DFT results

Q: What does a learned potential, harmonic, at constant volume, without any electrons' part, on a structure that the potential relaxed and DFT didn't give for TaSc3N4 in P63/mmc?
A: The harmonic phonon heat capacity at 298 K calculated with a machine-learned potential is 143.2 J/(mol K).